DFT results

At the GGA-PBEsol level, ordered Sn$_{0.5}$Si$_{0.5}$O$_2$ [I$\bar{4}$] shows an electron effective mass of 0.60 m_e.

According to r²SCAN, ZnBa$_2$PN [P2$_1$/m] has a V/N of 25.1 Å³ per atom.

According to PET-OMAD-S (machine-learned potential), HfAg2In [Fm-3m] has a V/N of 18.6 Å³ per atom.

According to HSE, Mg3TeO6 [R-3] has a calculated minimum direct energy gap of 5.34 eV.

At the r²SCAN+rVV10 level, Bi$_3$MgSr$_2$Cs$_3$ [Cmme] shows a calculated minimum direct energy gap of 1.11 eV.

According to rev-vdW-DF2, a two-dimensional crystal of ordered Sn$_{0.5}$Ge$_{0.5}$S [P2$_1$/m] (2 layers) (remark: doubtful) has a cleavage energy E$_{cl}$ of 0.48 J/m^2.

In experiments on unstrained SnO (P4/nmm), the smallest direct gap is 2.27 eV. At the HSE06@PBE level, tin monoxide [Pmn2$_1$] (+3.6% shear strain between [001] and [100]) shows a calculated minimum direct band gap of 2.555 eV.

According to r²SCAN+rVV10, FeLiSe$_2$ [I$\bar{4}$2d] has a DOS effective mass of electrons m$_{de}$ of 1.91 m_e, a m*$_e$ along the lightest axis of 1.81 m_e, an electron effective mass in the heaviest direction of 2.51 m_e, a splitting between the lowest and next conduction bands at the conduction band minimum of 0.29 eV, a density of states effective mass of holes m$_{dh}$ of 1.71 m_e and an effective hole mass m$_h$* along the direction of smallest mass of 0.94 m_e.

According to DD-RSH-CAM with spin-orbit coupling, AgNaI$_2$ [I4$_1$/amd] has a calculated band gap E$_g$ of 3.93 eV.

At the r²SCAN level, monoclinic copper germanium sulfide [Cc] shows an energy relative to competing phases of 18 meV per atom and an atomization energy per atom of 3.82 eV per atom.

At the the learned potential PET-MAD, at its own relaxed structure and not DFT's level, La$_3$SbO$_6$ [Cm] shows an equilibrium volume predicted by a machine-learned interatomic potential of 16.05 Å³ per atom, a formation energy from a machine learning potential at its own optimized geometries of -3.057 eV per atom and a formation energy with respect to competing phases, with relaxations and energies from the same ML interatomic potential of 131 meV per atom.

According to optB88-vdW, NiAs-type PtSn [P63/mmc] (-1.2% biaxial strain in the (0001) plane) has an electronic density of states near the Fermi level (within about 0.2 eV) of 0.409 states/eV per atom, a Fermi velocity averaged over the Fermi surface of 8.761 10⁵ m/s, an E$_{strain}$ of 4.380 meV per atom and a half-trace of the in-plane stress tensor (compression negative) of -2.905 GPa.

According to r²SCAN+rVV10, Na2TlVO4 [I-42m] has an E$_f$ of -2.13 eV per atom.

At the r²SCAN level, BaNa$_3$IO$_6$ [C2] shows an E$_f$ of -1.51 eV per atom.

At the PBE force theorem level, CrPdKF$_6$ [Pmmm] (transition: Néel) shows a θ$_{CW}$ (magnetic force theorem) of -14 K.

At the r²SCAN level, Pt$_2$Ac [P6/mmm] (remark: the magnetic order is undecided) shows a magnetic moment of 0.07 μB/atom.